Calculated properties

Crystal & Symmetry & System & Functional & Remark & Result \\
\hline
AuInSe2 & P1 & - & DFT-PBEsol & - & direction-averaged hole mass mh (harmonic mean) 0.927 m_0; Voigt–Reuss–Hill shear modulus 10.38 GPa; Hill-averaged Young's modulus 27.26 GPa; highest Γ-point phonon frequency of the simulation cell 234.5 cm^-1; polycrystalline Poisson's ratio ν (Hill average) 0.313; polycrystalline P-wave velocity 2.239 km s⁻¹ \\
Ag2CdSiSe4 & Pmn21, No. 31 & - & MS-PBEl & - & direction-averaged hole mass mh (harmonic mean) 0.763 m_0 \\
Ag3TlTiS4 & P-43m, No. 215 & - & BEEF-vdW & - & direction-averaged hole mass mh (harmonic mean) 0.832 m_0; Voigt–Reuss–Hill shear modulus 5.23 GPa; Hill-averaged Young's modulus 14.79 GPa; second-order elastic constant C11 46.32 GPa; second-order elastic constant C12 20.45 GPa \\
Ag4Ti2SeSTe4 & Cm, No. 8 & - & DFT-HSE06 & - & direction-averaged hole mass mh (harmonic mean) 0.534 m_0 \\
In2SnO5 & Cmcm & - & DFT-r2SCAN & doubtful & direction-averaged hole mass mh (harmonic mean) 1.155 m_0 \\
Mg2Ge2P3Bi & C2 & - & HLE16 & - & direction-averaged hole mass mh (harmonic mean) 0.289 m_0 \\
HfRhBi & F-43m & - & DFT (LDA) & - & direction-averaged hole mass mh (harmonic mean) 0.245 m_0; Voigt–Reuss–Hill shear modulus 57.69 GPa; Hill-averaged Young's modulus 153.6 GPa; second-order elastic constant C11 230.5 GPa; second-order elastic constant C12 111.5 GPa \\
Rb3SbSeTe3 & R3m, No. 160 & - & rSCAN & - & direction-averaged hole mass mh (harmonic mean) 1.080 m_0 \\
InAl3P3Sb & Pmm2, No. 25 & - & rev-vdW-DF2 & doubtful & direction-averaged hole mass mh (harmonic mean) 0.245 m_0 \\
Na2BaMnP2O8 & P-3m1 & - & DFT-r2SCAN & doubtful & direction-averaged hole mass mh (harmonic mean) 3.489 m_0 \\
RaAuSF & P4/nmm & - & DFT-PBEsol & - & direction-averaged hole mass mh (harmonic mean) 0.422 m_0 \\
BaBiCuS2Se & Cmcm, No. 63 & - & DFT-r2SCAN & - & direction-averaged hole mass mh (harmonic mean) 1.343 m_0 \\
O1-NiO2 & P-3m1 & +2.25% shear strain between [11-20] and [1-100] & TM & doubtful & direction-averaged hole mass mh (harmonic mean) 3.336 m_0 \\
AsSeCl & P3m1, No. 156 & - & DFT (LDA) & - & direction-averaged hole mass mh (harmonic mean) 0.747 m_0; Voigt–Reuss–Hill shear modulus 21.11 GPa; Hill-averaged Young's modulus 52.79 GPa; second-order elastic constant C11 96.31 GPa; second-order elastic constant C12 26.64 GPa \\
AgPS3 & Immm, No. 71 & - & r2SCAN+SOC & doubtful & direction-averaged hole mass mh (harmonic mean) 1.196 m_0 \\
C6H14N8NiO2 & P21/c, No. 14 & - & r2SCAN+rVV10 & doubtful & direction-averaged hole mass mh (harmonic mean) 8.097 m_0 \\